First-principles data

## Cs₂InBiI₆ in R3, No. 146
DFT (LDA) results
remark: doubtful
volume of the conventional unit cell (hexagonal axes, Z = 3): 1324 Å³

## Na₂YAcF₈ in I4̄m2, No. 119
DFT (r2SCAN) results
cell volume V: 351.1 Å³
number of formula units Z: 2
volume per atom: 14.63 Å³

## Pt₂PdSi in Fmmm, No. 69
DFT (r2SCAN) results
unit-cell volume: 464.3 Å³
number of formula units Z: 8

## K2AlGaTe4 in I-42m
SevenNet-0 (machine-learned potential) results
unit-cell volume: 539.8 Å³
number of atoms in the cell: 16
volume per atom: 33.74 Å³

## Rb2CrTiCl6 in C2/m
r²SCAN+U+rVV10 results
volume of the unit cell: 522.0 Å³
number of formula units Z: 2

## NiRh₂PtAl₄ in R3̄m, No. 166
DFT (r2SCAN) results
cell volume V (hexagonal axes, Z = 3): 316.8 Å³

## Na₂InIrS₄ in R3̄m, No. 166
DFT (r2SCAN) results
unit cell volume (hexagonal axes): 459.8 Å³
number of formula units Z: 3
volume per atom: 19.16 Å³

## nitratine (NaNO₃)
DFT-PBE results
unit-cell volume (hexagonal axes, 30 atoms): 404.2 Å³